First-principles data

CrVO4 in Imma
functional: HSE06 hybrid DFT
calculated least direct gap: 2.44 eV